When WMoO6 (Pmc21) is calculated with rVV10, the volume of the conventional unit cell is 206.0 Å³ and the number of atoms in the cell is 16. When Sr2SiS4 (Ama2) is calculated with DFT-PBE, the volume of the conventional unit cell (Z = 4) is 722.1 Å³ and the volume per atom is 25.79 Å³. When CSi5 (I-4m2) is calculated with PET-MAD-S 1.6 (machine-learned potential), the volume of the conventional unit cell is 196.7 Å³ and the number of atoms in the cell is 12. We ran DFT-PBEsol on ordered Hf0.5Zr0.5N (C2/m) and found that its volume of the conventional unit cell (24 atoms) is 277.7 Å³.